Calculated properties

Task: estimate the r2SCAN result for Co in an interstitial position in L12 TiAl3.
Answer: binding energy of one added Co atom -1.16 eV, volume that one added Co atom takes up 13.7 Å³ and change of the cell's net moment with one Co atom added 0.00 μB